First-principles data

According to r²SCAN, α-ThSi2-type LaSi2 (I41/amd) has a unit cell volume of 262.4 Å³ and a number of atoms in the cell of 12.

According to r²SCAN, ordered Cs0.25K0.75Cl (Cmmm, #65) has a cell volume V (16 atoms) of 546.9 Å³.

At the r²SCAN level, KRb2Cs3F6 (C2/m, #12) shows a unit-cell volume (24 atoms) of 577.0 Å³.

At the optB88-vdW level, C15 ZrCr2 (Fd-3m) shows a cell volume V (Z = 8) of 359.8 Å³.

According to vdW-DF-C09, Al2Mo (I4/mmm, #139) has a volume of the conventional unit cell of 91.76 Å³ and a number of formula units Z of 2.

According to vdW-DF2, NiAs (Cmc21) (remark: doubtful) has a unit cell volume of 395.5 Å³ and a number of formula units Z of 12.

At the r²SCAN level, NiYSi2 (R-3m, #166) shows a unit cell volume (hexagonal axes) of 197.2 Å³, a number of atoms in the cell of 12 and a volume per atom of 16.43 Å³.

At the r²SCAN+rVV10 level, Mo2HfSe2Te4 (P3m1, #156) shows a unit cell volume of 235.7 Å³ and a number of atoms in the cell of 9.

At the PBEsol level, Pt2IrPd3Ge3 (Pm, #6) shows a unit-cell volume of 135.4 Å³, a number of atoms in the cell of 9 and a volume per atom of 15.04 Å³.

At the HSE06 level, CdPt2Sc (I-4m2, #119) shows a cell volume V of 136.3 Å³ and a number of formula units Z of 2.

According to PET-OMat-S (machine-learned potential), Ni2Co3Y (P6/mmm, #191) has a cell volume V (Z = 1) of 81.73 Å³.

At the LDA level, MnGa2 (I4/mmm) shows a volume of the conventional unit cell (6 atoms) of 76.55 Å³.

According to EAM (force field), TaW3 (Immm) has a unit cell volume of 130.4 Å³ and a number of atoms in the cell of 8.

At the r²SCAN+U level, beta-LiVO5As shows a volume of the unit cell of 363.2 Å³ and a number of atoms in the cell of 32.

According to WC, CuTl2SbS4 (I-42m, #121) has a unit cell volume of 436.4 Å³, a number of atoms in the cell of 16 and a volume per atom of 27.27 Å³.

At the r²SCAN level, ThMg27B56 (P6/m) shows a unit cell volume of 819.0 Å³ and a number of formula units Z of 1.